{"compound": "YRhC2", "space_group": "Amm2", "method": "PET-MAD-S 1.6 (machine-learned potential)", "conventional cell volume [Å³]": 106.3, "number of formula units Z": 2}
{"compound": "MgS", "space_group": "Pm-3n", "method": "r²SCANh", "conventional cell volume (12 atoms) [Å³]": 334.1}
{"compound": "Li2Ta3N5", "space_group": "C2/m", "method": "r²SCAN", "conventional cell volume (40 atoms) [Å³]": 396.8}
{"compound": "Cs2RbSiF7", "space_group": "Cmmm", "method": "r²SCAN", "conventional cell volume (Z = 4) [Å³]": 802.1}
{"compound": "RuFeO2F2", "space_group": "C2/c", "method": "PBE+U", "conventional cell volume (Z = 4) [Å³]": 346.3, "volume per atom [Å³]": 14.43}
{"compound": "SnSi5C6", "space_group": "C2", "method": "LDA", "conventional cell volume [Å³]": 264.2, "number of formula units Z": 2, "volume per atom [Å³]": 11.01}
{"compound": "ClF", "space_group": "P21/c", "method": "r²SCAN+D3(BJ)", "conventional cell volume (8 atoms) [Å³]": 143.4, "volume per atom [Å³]": 17.93}
{"compound": "In8AsPSb6", "space_group": "Imm2", "method": "r²SCAN", "conventional cell volume [Å³]": 1060, "number of atoms in the cell": 32}